| crystal | symmetry | system | method | lattice thermal conductivity [W/(m K)] | isotopically pure lattice thermal conductivity [W/(m K)] | lattice thermal conductivity in 100 nm grains [W/(m K)] | lattice thermal diffusivity [mm²/s] | isochoric heat capacity [MJ/(m³ K)] | heat capacity weighted anharmonic linewidth percent of frequency |
|---|---|---|---|---|---|---|---|---|---|
| Al2HgSe4 | Fd-3m | T = 300 K | r2SCAN meta-GGA | 2.5 | 2.5 | 1.7 | 1.5 | 1.68 | 3.6 |